crystal & space group & functional & high-frequency relative permittivity used in polaron modelling & static dielectric constant used in the polaron calculation & average LO phonon energy [meV] \\
\hline
CaLiN & Pnma & r2SCAN & 5.28 & 12.1 & 65 \\